Q: What does DFT (PBEsol) give for MoAu₅ [P-62m] ((0001) biaxial strain, ε = +2%)?
A: The N(E) within ~0.2 eV of E_F is 0.637 states/eV per atom, the spin polarization near the Fermi level is 15.60 %, the maximum local spin moment is 0.543 μ_B, the E_strain is 13.00 meV per atom and the average of the two in-plane principal stresses (tension taken as positive) is 5.494 GPa.

Task: estimate the HISS result for Sc₂Ni₂Zn [Immm].
Answer: N(E) within ~0.2 eV of E_F 0.446 states/eV per atom